DFT results

Q: What does DFT-LDA give for GaAsSiTe (P3m1, trigonal)?
A: The cell volume (4 atoms) is 98.38 Å³.